RbMnF$_4$ (space group No. 15)
functional: r2SCAN
computed least direct gap: 1.63 eV

M-fergusonite lutetium niobate
functional: PBE
computed least direct gap: 3.70 eV

K4MgZnSn2 (space group Pmma)
functional: HSE06
computed least direct gap: 0.53 eV

Zn$_2$Hf$_3$Ta$_2$O$_{13}$ (space group No. 1)
functional: HSE06
computed least direct gap: 5.16 eV
density: 9.28 g/cm³
energy above competing phases: 69 meV/atom